Computed values

Compound	Symmetry	Method	Remark	Result
KGe2SiP3	Pmc21	r2SCAN+rVV10	-	cell volume (Z = 2) 343.6 Å³
tetragonal AuIn4 intermetallic	I4/mmm	PET-OMat-S (machine-learned potential)	doubtful: it relaxed to a cell whose proportions differ from the given one's by over 8%	cell volume (10 atoms) 253.5 Å³
trigonal CuBaGaF6 (copper barium gallium fluoride)	P312	DFT (PBE)	-	cell volume 149.7 Å³; number of atoms in the cell 9
orthorhombic LaNi intermetallic	Cmcm	PET-OMATPES (a learned potential that was trained on r2SCAN), at its own relaxed structure and not DFT's	-	cell volume (Z = 4) 181.2 Å³